Within GGA-PBEsol, Ga2AuRhLa (No. 129) is found to have a unit cell volume of 193.9 Å³ and a number of atoms in the cell of 10.
Au3Na2KP2 (No. 166) was studied in optB86b-vdW, where its unit cell volume (hexagonal axes) equals 556.6 Å³ and its number of formula units Z equals 3.
CuAg7 (No. 139) was studied in SevenNet-l3i5 (machine-learned potential), where its unit cell volume equals 277.6 Å³, its number of formula units Z equals 2 and its volume per atom equals 17.35 Å³.
Within r2SCAN meta-GGA, LiBF4 (No. 63) is found to have a unit cell volume (24 atoms) of 240.2 Å³.
gupeiite (Fe3Si) was studied in MS2 (remark: doubtful: the cells may be in different spin or electronic states, so their differences needn't come from the stated change), where its unit cell volume equals 168.5 Å³ and its number of atoms in the cell equals 16.
Within r2SCAN meta-GGA, Sn8Pd2Sb (No. 1) is found to have a unit cell volume of 287.0 Å³ and a number of atoms in the cell of 11.
Within HSEsol, Sn2In3Au3Pt2Zr5 (No. 44) is found to have a unit cell volume of 645.6 Å³, a number of atoms in the cell of 30 and a volume per atom of 21.52 Å³.
Within EAM (force field), PtMo2Ti (No. 40) is found to have a unit cell volume (16 atoms) of 261.5 Å³ and a volume per atom of 16.34 Å³.